Simulation summary

At the r²SCAN level, Sr2MgReO6 (C2/m, No. 12) shows a states at Fermi level with spin-orbit coupling of 0.30 per eV per atom.
At the r²SCAN level, AuIn7 (Fm-3m, No. 225) shows a states at Fermi level with spin-orbit coupling of 0.37 per eV per atom.